Computed values

- TiRuC (P6̄2m): r2SCAN net magnetic moment μ 0.0 μ_B/atom
- CrMo₂CN₂ (P6̄m2), Se-for-N substitution, substitution level 1/8: MACE-MPA-0 (machine-learned potential) substitutional energy 2.9 eV
- V₂Co₄PtGeSi₄ (I4mm), P = 7.5 GPa: PBEsol electronic density of states near the Fermi level (within about 0.4 eV) 0.661 states/eV per atom, maximum spin magnetic moment on a single atom 0.000 μB
- marcasite-type NiSb₂(010)/bixbyite-type Pr₂O₃(110) junction: r2SCAN+rVV10 (remark: this method failed a lab check: work of separation) work of separation 0.66 J m-2
- TaNiP (P6₃/mmc): PET-OMat-S (machine-learned potential) volume 14 Å³ per atom
- Mg2ZnAl (Cm): r2SCAN formation enthalpy 0.0 eV atom⁻¹
- VFe₃Pt₄ (Pmma): r2SCAN μ_0M_s 0.91 T, P(EF) -33 %
- rhombohedral MoS₂(0001) with an orthorhombic Rb₂Se₃(110) overlayer: r2SCAN+rVV10 with HSE06 band edges valence band offset of Rb₂Se₃ with respect to MoS₂ 0.58 eV, conduction band offset of Rb₂Se₃ with respect to MoS₂ 0.72 eV